Simulation summary

Q: What does r2SCAN give for Sc4Ru2PdSn [R-3m, No. 166]?
A: The field gradient Vzz (Ru) is -0.62 ×10²¹ V/m², the field gradient's asymmetry (Ru) is 0.00, the quadrupole coupling size (Ru) is 6.91 MHz, the highest NQR line (Ru) is 2.07 MHz, the field gradient Vzz (Pd) is 1.61 ×10²¹ V/m² and the field gradient's asymmetry (Pd) is 0.00.

Task: estimate the r2SCAN+U result for Mg3FeO4 [C2/m, No. 12].
Answer: nearest neighbours (Fe–O) 2.07 Å and nearest neighbours (Mg–O) 2.08 Å

Task: estimate the r2SCAN+rVV10 result for SnTe(100)/MgH2(100).
Answer: work of separation 0.45 J/m², shortest distance across 2.14 Å and interface dipole -0.02 eV

Task: estimate the r2SCAN result for Mg2GaSbN4 [I-4, No. 82].
Answer: bulk modulus 144 GPa

Task: estimate the HSE03 result for LiICl2 [R-3m, No. 166].
Answer: lowest optical phonon at the zone centre (negative if imaginary) -124.2 cm⁻¹

Task: estimate the r2SCAN+U shifted to the HSE06 gap result for MgFeTiO4 [P4122, No. 91].
Answer: refractive index at 589 nm (across c) 2.24 and refractive index at 589 nm (along c) 2.19

Task: estimate the r2SCAN result for Ag2ScAsSe4 [Imma, No. 74].
Answer: computed least direct gap 0.74 eV

Task: estimate the HSE12 result for BaMg2AsBi [P3m1, No. 156] (Cm-ordered, unlike-pair fraction 50%).
Answer: computed band gap 1.3 eV

Task: estimate the MACE-MPA-0+D3(BJ) (machine-learned potential) result for Lu2S2BrI [Pmm2].
Answer: volume 30 Å³/atom

Task: estimate the r2SCAN+rVV10 with HSE06 band edges result for a fluorine dopant on a tellurium site in chalcopyrite AgGaTe2.
Answer: zero phonon line (hole capture at charge 0) 0.84 eV, relaxation energy (hole capture at charge 0) 0.56 eV, mean phonon energy (hole capture at charge 0) 14 meV, lower bound on the Huang Rhys factor (hole capture at charge 0) 39.3 and classical barrier to nonradiative capture (hole capture at charge 0) 0.04 eV

Task: estimate the HSEsol result for Ni6CuAgAl4 [I4/mmm].
Answer: volume 12 Å³/atom

Q: What does r2SCAN give for BaZnIn3 [I-4m2, No. 119]?
A: The plasma frequency is 4.60 eV, the rms Fermi velocity is 7.94 ×10⁵ m/s, the resistivity times mean free path is 19.2 ×10⁻¹⁶ Ω m², the lowest plasma frequency is 3.83 eV, the highest plasma frequency is 4.94 eV and the resistivity times mean free path along best axis is 17.1 ×10⁻¹⁶ Ω m².